DFT results

trigonal Ta6CN2 [P-31m] by r2SCAN -> states at Fermi level with spin-orbit coupling 0.30 per eV per atom, cohesive energy with spin-orbit coupling 7.83 eV/atom
tetragonal Cu3Pt12Co [P4/mmm] by r2SCAN -> states at Fermi level with spin-orbit coupling 0.86 per eV per atom, cohesive energy with spin-orbit coupling 5.00 eV/atom
cubic SnSbF6 [Fm-3m] by r2SCAN -> states at Fermi level with spin-orbit coupling 0.23 per eV per atom
Ba6PtAs2N [P21/c] by r2SCAN+rVV10 -> states at Fermi level with spin-orbit coupling 0.10 per eV per atom
monoclinic Am3Fr2O6 [C2/m] by r2SCAN -> states at Fermi level with spin-orbit coupling 0.27 per eV per atom
monoclinic PtMgSi2 [P21/m] by r2SCAN -> states at Fermi level with spin-orbit coupling 0.28 per eV per atom, cohesive energy with spin-orbit coupling 4.51 eV/atom
orthorhombic WGd3B7 [Cmcm] by r2SCAN -> states at Fermi level with spin-orbit coupling 0.18 per eV per atom
tetragonal AlAuNb [I4mm] by r2SCAN -> states at Fermi level with spin-orbit coupling 0.60 per eV per atom
orthorhombic UNiPb2S5 [Cmc21] by r2SCAN -> states at Fermi level with spin-orbit coupling 0.41 per eV per atom
orthorhombic ReDy2B6 [Pbam] by r2SCAN -> states at Fermi level with spin-orbit coupling 0.18 per eV per atom
SrNi2Pt [R-3m] by r2SCAN -> states at Fermi level with spin-orbit coupling 0.62 per eV per atom
tetragonal Al9Ir2La [I41/amd] by r2SCAN -> states at Fermi level with spin-orbit coupling 0.38 per eV per atom, cohesive energy with spin-orbit coupling 4.72 eV/atom